When CsLiSeO3·2H2O (Cm) is calculated with r2SCAN shifted to the HSE06 gap, the zero-frequency electronic refractive index is 1.60, the high-frequency dielectric constant is 2.57, the refractive index at 589 nm is 1.62, the double refraction at long wavelengths is 0.061, the Δn(589 nm) is 0.067 and the Abbe no. is 48.
We ran r2SCAN+U+rVV10 shifted to the HSE06 gap on Rb₃Cd₂MnCl₉ (P3̄m1) and found that its zero-frequency electronic refractive index is 1.76, its high-frequency dielectric constant is 3.09, its refractive index at 589 nm is 1.79, its double refraction at long wavelengths is 0.001, its Δn(589 nm) is 0.001 and its Abbe no. is 33.
When Bi₂InS₄I (C2/m) is calculated with r2SCAN shifted to the HSE06 gap+SOC, the zero-frequency electronic refractive index is 3.14, the high-frequency dielectric constant is 9.88, the refractive index at 589 nm is 3.78, the double refraction at long wavelengths is 0.313, the Δn(589 nm) is 0.482 and the optical absorption edge at 1 μm⁻¹ (direct transitions only) is 1.70 eV.
When MnMoF6 (P-1) is calculated with r2SCAN+U shifted to the HSE06 gap, the zero-frequency electronic refractive index is 1.61, the high-frequency dielectric constant is 2.58, the refractive index at 589 nm is 1.67, the double refraction at long wavelengths is 0.090, the Δn(589 nm) is 0.203 and the optical absorption edge at 1 μm⁻¹ (direct transitions only) is 2.36 eV.
We ran r2SCAN+rVV10 shifted to the HSE06 gap on CsErGeTe₃ (P2₁/m) and found that its zero-frequency electronic refractive index is 2.82, its high-frequency dielectric constant is 7.97, its refractive index at 589 nm is 3.11, its double refraction at long wavelengths is 0.558, its Δn(589 nm) is 0.616 and its optical absorption edge at 1 μm⁻¹ (direct transitions only) is 1.43 eV.
When Ac2SnBr8 (C2/m) is calculated with r2SCAN+rVV10 shifted to the HSE06 gap, the zero-frequency electronic refractive index is 2.06, the high-frequency dielectric constant is 4.22, the refractive index at 589 nm is 2.13, the double refraction at long wavelengths is 0.122, the Δn(589 nm) is 0.136 and the Abbe no. is 19.
We ran r2SCAN shifted to the HSE06 gap on B₂AsP (I4̄2d) and found that its zero-frequency electronic refractive index is 2.93, its high-frequency dielectric constant is 8.56, its refractive index at 589 nm is 3.08, its double refraction at long wavelengths is 0.009, its Δn(589 nm) is 0.009 and its optical absorption edge at 1 μm⁻¹ (direct transitions only) is 3.85 eV.
We ran r2SCAN+rVV10 shifted to the HSE06 gap on RbRuBrCl₆ (P1) and found that its zero-frequency electronic refractive index is 2.14, its high-frequency dielectric constant is 4.59, its refractive index at 589 nm is 2.29, its double refraction at long wavelengths is 0.567, its Δn(589 nm) is 0.646 and its optical absorption edge at 1 μm⁻¹ (direct transitions only) is 1.72 eV.
When TaVBr₆ (P3̄1m) is calculated with r2SCAN+U+rVV10 shifted to the HSE06 gap, the zero-frequency electronic refractive index is 2.18, the high-frequency dielectric constant is 4.77, the refractive index at 589 nm is 2.34, the double refraction at long wavelengths is 0.287, the Δn(589 nm) is 0.500 and the optical absorption edge at 1 μm⁻¹ (direct transitions only) is 2.34 eV.
When NaTlTeCl6 (P-31c) is calculated with r2SCAN+rVV10 shifted to the HSE06 gap, the zero-frequency electronic refractive index is 2.04, the high-frequency dielectric constant is 4.18, the refractive index at 589 nm is 2.18, the double refraction at long wavelengths is 0.017, the Δn(589 nm) is 0.023 and the Abbe no. is 9.3.
We ran r2SCAN+U shifted to the HSE06 gap on MgFeVMo₃O₁₄ (P2₁) and found that its zero-frequency electronic refractive index is 2.01, its high-frequency dielectric constant is 4.03, its refractive index at 589 nm is 2.08, its double refraction at long wavelengths is 0.081, its Δn(589 nm) is 0.083 and its Abbe no. is 20.
When Bi₂SbS₄I (C2/m) is calculated with r2SCAN+rVV10 shifted to the HSE06 gap, the zero-frequency electronic refractive index is 3.67, the high-frequency dielectric constant is 13.5, the refractive index at 589 nm is 4.59, the double refraction at long wavelengths is 0.475, the Δn(589 nm) is 0.818 and the optical absorption edge at 1 μm⁻¹ (direct transitions only) is 1.23 eV.